Calculated properties

1. YGa3 (Pm-3m): DFT (r2SCAN) unit cell volume 76.59 Å³, number of atoms in the cell 4
2. La2CoSn (R3m): r2SCAN+rVV10 cell volume V (hexagonal axes) 296.9 Å³, number of atoms in the cell 12
3. Ag2BeSiS4 (I-4): r2SCAN+rVV10 unit-cell volume (Z = 2) 301.8 Å³, volume per atom 18.86 Å³
4. TiGe3C4 (R3m): AM05 cell volume V (hexagonal axes, Z = 3) 296.0 Å³
5. Mo5W (P4/mmm): HISS unit cell volume 92.31 Å³, number of atoms in the cell 6, volume per atom 15.39 Å³
6. CsTmZnTe3 (Cmcm): DFT (PBEsol) volume of the unit cell 826.1 Å³, number of atoms in the cell 24
7. AlBN2 (R3m): MACE-MPA-0 (machine-learned potential) unit cell volume (hexagonal axes, 12 atoms) 99.68 Å³, volume per atom 8.307 Å³
8. Hf2VIn (P4/mmm): optB86b-vdW volume of the unit cell (Z = 1) 77.84 Å³
9. K2Cd3SnP4 (Cm): r2SCAN+rVV10 cell volume V (Z = 2) 510.4 Å³
10. TaNbV4 (F-43m): vdW-DF3-opt2 cell volume V 355.7 Å³, number of formula units Z 4, volume per atom 14.82 Å³
11. ZrOTe (P4/nmm): DFT (PBEsol) volume of the conventional unit cell 116.3 Å³, number of atoms in the cell 6, volume per atom 19.39 Å³
12. Sc8Zr2ZnIn (I4/mmm): DFT (PBEsol) conventional cell volume 531.5 Å³, number of formula units Z 2
13. HgZnS2 (P6_3mc): r2SCAN+D3(BJ) volume of the conventional unit cell 178.1 Å³, number of atoms in the cell 8
14. SnWMoSe6 (Cm): optB88-vdW volume of the conventional unit cell (Z = 2) 418.6 Å³
15. Mg2HgZn2S5 (I-4m2): DFT (r2SCAN) volume of the conventional unit cell (20 atoms) 439.2 Å³
16. bcc Rb: DFT (r2SCAN) unit cell volume 189.7 Å³, number of atoms in the cell 2
17. Ca2Hg3Cu2 (C2/m): PET-OMat-S (machine-learned potential) cell volume 309.5 Å³, number of formula units Z 2, volume per atom 22.11 Å³
18. VNi5 (C2/m): DFT (PBEsol) unit cell volume (Z = 2) 127.3 Å³, volume per atom 10.61 Å³
19. Cu2In (C2/m): MACE-MPA-0 (machine-learned potential) (remark: doubtful: it relaxed to a cell whose proportions differ from the given one's by over 8%) unit cell volume 187.9 Å³, number of atoms in the cell 12
20. Ga4AlAsSb4 (Cm): DFT (r2SCAN) cell volume (20 atoms) 555.8 Å³
21. Ba5In4 (C2/m): DFT (r2SCAN) cell volume V (18 atoms) 747.5 Å³
22. SrCu3O4 (Pm-3n): SevenNet-l3i5 (machine-learned potential) volume of the unit cell 185.8 Å³, number of atoms in the cell 16, volume per atom 11.61 Å³
23. Hf4CN3 (Pm-3m): DFT (PBE) cell volume 95.94 Å³, number of formula units Z 1
24. ScVSi4 (F222): DFT (PBE) cell volume 349.3 Å³, number of formula units Z 4
25. BN (Fmm2): rev-vdW-DF2 cell volume (8 atoms) 72.11 Å³
26. B2 PdAl (Pm-3m): DFT (PBE) conventional cell volume (2 atoms) 29.10 Å³
27. VNbMoP3 (R3): MACE-MPA-0 (machine-learned potential) volume of the conventional unit cell (hexagonal axes, 18 atoms) 259.2 Å³
28. WMoTiSi3 (Amm2): MACE-MPA-0 (machine-learned potential) volume of the conventional unit cell (Z = 2) 170.4 Å³, volume per atom 14.20 Å³
29. GeSi2O6 (C2): DFT (r2SCAN) volume of the unit cell (54 atoms) 698.2 Å³
30. AgHg2GaTe4 (I-42m): DFT (PBEsol) volume of the unit cell (16 atoms) 513.6 Å³
31. SrPbTi2O6 (Pmm2): SevenNet-l3i5 (machine-learned potential) unit cell volume (Z = 1) 139.8 Å³
32. Tl2SiF6 (F-43m): DFT (r2SCAN) volume of the conventional unit cell 679.0 Å³, number of formula units Z 4, volume per atom 18.86 Å³